[GGA-PBEsol] Sc8S5O7 (C2): unit-cell volume = 632.1 Å³, number of formula units Z = 2
[r²SCAN] orthorhombic TiTaCo6 (No. 38): unit cell volume (Z = 2) = 191.7 Å³
[HSE] insoluble anhydrite (calcium sulphate): volume of the conventional unit cell (Z = 4) = 309.8 Å³
[HSE] Tl2Te3O7 (P-1): unit-cell volume = 472.1 Å³, number of formula units Z = 2
[r²SCAN] hexagonal Pt3In (No. 194): cell volume V = 130.1 Å³, number of atoms in the cell = 8
[r2SCAN+rVV10] monoclinic SnMoSe4 (No. 8): unit cell volume (Z = 2) = 280.5 Å³, volume per atom = 23.37 Å³
[r²SCAN] trigonal Mg2Zn4S5Se (No. 156): volume of the conventional unit cell = 253.4 Å³, number of formula units Z = 1
[optB88-vdW+U] hexagonal chromium diarsenide (No. 194): conventional cell volume = 106.8 Å³, number of atoms in the cell = 6, volume per atom = 17.81 Å³
[MACE-MPA-0 (machine-learned potential)] tetragonal PtPdSi (No. 119) (remark: doubtful): unit cell volume = 93.79 Å³, number of atoms in the cell = 6
[PBE+U] orthorhombic Cs3Cd2CoF9 (No. 38): unit cell volume (30 atoms) = 540.3 Å³
[r²SCAN] Zr2RhIrSn2 (P-4m2): volume of the conventional unit cell = 128.0 Å³, number of atoms in the cell = 6
[HSE] monoclinic CaPb2SnTe4 (No. 10): unit cell volume = 269.0 Å³, number of formula units Z = 1, volume per atom = 33.62 Å³
[mBEEF] tetragonal Rb5KSOTe (No. 99): cell volume V = 415.6 Å³, number of atoms in the cell = 9, volume per atom = 46.18 Å³
[r²SCAN] orthorhombic ordered Cs0.25K0.5Li0.25Ge (No. 62): conventional cell volume (32 atoms) = 1001 Å³
[vdW-DF-cx] rhombohedral ordered Hg0.5Zn0.5S0.5Se0.5 (No. 160): unit-cell volume (hexagonal axes, 12 atoms) = 294.8 Å³, volume per atom = 24.57 Å³
[r²SCAN] orthorhombic Ti3V (No. 63): unit cell volume (16 atoms) = 259.8 Å³